YbCo3 [R-3m, #166] / r2SCAN meta-GGA / net moment: 4.8 μB/formula unit
LiIrF6 [R-3, #148] / DFT (PBEsol) (remark: other calculations of this phase find no net moment) / total spin moment: 2.0 μB/formula unit